formula & space group & system & theory & remark & result \\
\hline
NiTcO5 & C2/c & - & r²SCAN+U & - & mean Bader basin volume (Ni) 8.6 Å³; mean Bader basin volume (Tc) 11.0 Å³; mean Bader basin volume (O) 16.2 Å³ \\
Zr6FeGa2 & P-62m & - & r2SCAN & - & nearest neighbours (Zr–Fe) 2.58 Å; nearest neighbours (Zr–Ga) 2.92 Å \\
Sm3GaC & Pm-3m & p-type transport & r²SCAN+SOC & The undoped crystal's own electrons and holes change the coefficient by 10 μV/K or more up to 10²⁰ per cm³ at 300 K, up to 10²¹ at 600 K and up to 10²¹ at 900 K, and the second set's often at heavier doping and lower temperature too. Those values hang on the overlap, and on giving electrons and holes the same relaxation time. r2SCAN can close a real gap & highest power factor over relaxation time (300 K) 15 ×10¹⁰ W/(m K² s); highest power factor over relaxation time (600 K) 35 ×10¹⁰ W/(m K² s); highest power factor over relaxation time (900 K) 37 ×10¹⁰ W/(m K² s) \\
AgZnGaS3 & Cm & electrons & HSE06+SOC & - & Seebeck coefficient at 600 K (doping 1e+18 per cm³) -381 μV/K; Seebeck coefficient at 600 K (doping 1e+19 per cm³) -194 μV/K; Seebeck coefficient at 600 K (doping 1e+20 per cm³) -63 μV/K \\